cubic In$_{3}$Lu (Pm$\bar{3}$m, No. 221) by PET-OMAD-S (machine-learned potential) => unit cell volume 92.90 Å³, number of formula units Z 1
face-centered cubic copper by PBE => volume of the conventional unit cell (4 atoms) 48.01 Å³
tetragonal Pb$_{2}$SnCa (P4/mmm, No. 123) by AM05 => conventional cell volume 114.2 Å³, number of atoms in the cell 4
rhombohedral SrPbPBr (R3m, No. 160) by r2SCAN+rVV10 => volume of the conventional unit cell (hexagonal axes, 12 atoms) 370.2 Å³, volume per atom 30.85 Å³
chalcopyrite lithium indium diselenide by WC => conventional cell volume 416.0 Å³, number of formula units Z 4
monoclinic Al$_{2}$AgS$_{3}$I (Cm, No. 8) by PBEsol => cell volume V (Z = 2) 332.5 Å³
BiSbO4 (I41/amd) by r2SCAN => unit cell volume 380.6 Å³, number of atoms in the cell 24
NaLi2ScBr6 (C2) by r2SCAN+rVV10 => unit cell volume (Z = 2) 523.2 Å³, volume per atom 26.16 Å³
Na14MnCoO9 (P3) by PBE+U => cell volume V (Z = 1) 365.5 Å³
orthorhombic Ba$_{2}$OI$_{2}$ (Ibam, No. 72) by r2SCAN+rVV10 => cell volume 708.8 Å³, number of atoms in the cell 20
Hg3Zn3Se3STe2 (Cm) by HSE06 => unit cell volume (Z = 2) 661.6 Å³, volume per atom 27.57 Å³
trigonal TiPtPbO$_{6}$ (P$\bar{3}$1c, No. 163) by r2SCAN => conventional cell volume 212.2 Å³, number of atoms in the cell 18, volume per atom 11.79 Å³
rhombohedral RuTa (R$\bar{3}$m, No. 166) by PW91 => unit cell volume (hexagonal axes, 6 atoms) 98.15 Å³
CaLa2CoNi (Pm) by OFR2 => conventional cell volume 127.2 Å³, number of atoms in the cell 5
rhombohedral V$_{3}$Al$_{3}$O$_{8}$ (R3m, No. 160) by r2SCAN => volume of the conventional unit cell (hexagonal axes) 408.7 Å³, number of atoms in the cell 42
cubic PrNaTe$_{2}$ (Fd$\bar{3}$m, No. 227) by r2SCAN => conventional cell volume (64 atoms) 2184 Å³, volume per atom 34.13 Å³
cubic NiPdSi (F$\bar{4}$3m, No. 216) by MACE-MPA-0 (machine-learned potential) => volume of the unit cell 176.6 Å³, number of atoms in the cell 12
cubic RuBiO$_{3}$ (Pm$\bar{3}$m, No. 221) by revTPSS => cell volume V 61.41 Å³, number of atoms in the cell 5
monoclinic GaSeBr (P2$_{1}$/c, No. 14) by rev-vdW-DF2 => cell volume 335.8 Å³, number of formula units Z 4
cubic PtErP (F$\bar{4}$3m, No. 216) by PET-OMat-S (machine-learned potential) => cell volume 246.4 Å³, number of atoms in the cell 12
2H-copper gallium oxide by CHGNet 0.3.0 (machine-learned potential) => unit cell volume 91.02 Å³, number of formula units Z 2, volume per atom 11.38 Å³
rock-salt niobium carbide (Fm$\bar{3}$m, No. 225) by PBE => volume of the conventional unit cell (Z = 4) 90.07 Å³
orthorhombic HgYCsSe$_{3}$ (Cmcm, No. 63) by PBE => unit-cell volume 786.2 Å³, number of formula units Z 4
tetragonal Ga$_{2}$S$_{2}$Te (I4$_{1}$md, No. 109) by r2SCAN => unit cell volume 519.9 Å³, number of atoms in the cell 20